Computed values

Calculations on AuCl$_6$Cu in R$\bar{3}$ with DFT-r2SCAN yield a volume of the conventional unit cell (hexagonal axes, Z = 3) of 535.1 Å³ and a volume per atom of 22.29 Å³.